- P-6m2 NbN(10-10) on 4H SiC(10-10): r²SCAN+rVV10 with HSE06 band edges (remark: this method failed a lab check: a barrier's change between two metals on one substrate) electron barrier height 1.18 eV, hole barrier height 1.96 eV
- SrRhTeO6 (P-31c, no. 163), (10-10) facet, terminated by Te (out of RhTe) over half a plane of O, half a plane of O, Rh (out of RhTe) and Sr2O4, from the bulk band edges: r²SCAN surface electron affinity χ 5.27 eV
- LaRu2RhGa4 (R-3m, no. 166), 99Ru nuclear gamma resonance (NGR) spectrum: r²SCAN chemical isomer shift of Ru relative to ruthenium metal -0.50 mm/s, Ru Mössbauer quadrupole coupling constant e²qQ 0.09 mm/s, zz component of the Ru electric-field-gradient tensor in its principal axis system 1.11 ×10²¹ V/m², η of the EFG at Ru 0.00
- TaCoIrPt (Pmmm, no. 47): r²SCAN bulk modulus B 275 GPa
- Zr3RhGa3Ge2 (P-62m, no. 189): r²SCAN interband imaginary permittivity ε″ at 0.5 eV 52, interband imaginary permittivity ε″ at 0.75 eV 40, interband imaginary permittivity ε″ at 1 eV 29, interband imaginary permittivity ε″ at 1.25 eV 24, interband imaginary permittivity ε″ at 1.5 eV 23, interband imaginary permittivity ε″ at 2 eV 22
- Cs3Y2NpS6 (C2/m, no. 12): r²SCAN+rVV10 shifted to the HSE06 gap computed offset of the absorption onset above the band gap 0.09 eV, optical absorption edge at 10 μm⁻¹ (direct transitions only) 4.02 eV, direct optical absorption coefficient α at λ = 589 nm 3.8 per μm, limiting efficiency of a 0.5-micrometre-thick solar cell based on the direct absorption spectrum 23.3 %
- Zn7S2Te5 (R3m, no. 160), Vac_S (q = 0) (site 2 of 2), 42-atom supercell, referenced to the pure elements: r²SCAN energy of formation 3.72 eV
- K3Ag3Ta2S8 (C2/c, no. 15): r²SCAN+rVV10 zz component of the Ta electric-field-gradient tensor in its principal axis system 2.69 ×10²¹ V/m², η of the EFG at Ta 0.38, magnitude of e²qQ/h at the Ta site 206 MHz, Ta NQR frequency ν_NQR (highest line) 43.5 MHz
- MgAl4O7 (C2/c, no. 15), (110) facet, terminated by O over Al: r²SCAN surface formation energy 1.77 J m⁻²
- GeSi7 (P-43m): r²SCAN highest thickness-shear piezoelectric coupling K² 0.0 %, largest effective e31 of a substrate-clamped film 0.01 C m⁻², energy-harvesting figure of merit FOM_max 0 GPa
- AgAlTe2 (P42/m): GGA-PBEsol (remark: without LO-TO splitting) highest phonon wavenumber at q = 0 (without LO–TO splitting) 355 cm⁻¹
- YUPt6 (P4/mmm, no. 123): r²SCAN absorption cross section per unit volume of a small sphere in water from 400 to 700 nm 6.4 μm²/μm³, absorption cross section per unit volume of a small sphere in water from 700 to 1350 nm 2.4 μm²/μm³
- Cd2InSbO6 (R3, no. 146): r²SCAN formation energy per atom -1.60 eV/atom
- Hf3TiN (C2/m, no. 12), (20-1) facet: r²SCAN WF 3.14 eV
- Sr3IrIn3 (C2/m): r²SCAN formation energy per atom -0.50 eV/atom
- Ga2SnBi2 (I4/mmm): r²SCAN+rVV10 wavelength of the dip in reflectivity 460 nm, reflectivity at the dip wavelength 76 %